Computed values

Boltzmann equation in r²SCAN run on AgTlO2 (R-3m) finished: ratio of coherence conductivity κc to total lattice thermal conductivity κL at 300 K (BTE with the r2SCAN functional) = 2.02 %, mean phonon Γ/ω at 300 K (r2SCAN BTE) = 3.80 %
Boltzmann equation in r²SCAN run on Sn2InNa (P2_12_12_1) finished: ratio of coherence conductivity κc to total lattice thermal conductivity κL at 300 K (BTE with the r2SCAN functional) = 15.58 %, r2SCAN anisotropy ratio (max/min) of the lattice thermal conductivity κL at 300 K = 1.42, minimum over directions of the r2SCAN lattice thermal conductivity (LTC) at 300 K = 0.74 W/(m·K), mode-averaged phonon linewidth normalized by frequency at 300 K with the r2SCAN meta-GGA = 4.2 %, r2SCAN BTE lattice thermal conductivity at 300 K, averaged over x, y and z = 0.85 W/(m·K)